Simulation summary

r²SCAN run on Co5Cu [Amm2] finished: total spin moment = 8.91 μB/formula unit
r²SCAN run on BaHf4N6 [Cmcm] finished: total spin moment = 0.00 μB/formula unit